First-principles data

r2SCAN+DMFT at 600 K with a fixed double counting, paramagnetic, with an assumed rate for phonons gives NdFe2Ge2 in I4/mmm a ρ(T = 600 K) calculated within DMFT of 171 μΩ cm. r2SCAN+DMFT at 600 K with a fixed double counting, paramagnetic, with an assumed rate for phonons predicts that MnTaSi in P-62m, hexagonal (remark: with mostly assumed scattering) has a ρ(T = 600 K) calculated within DMFT of 121 μΩ cm.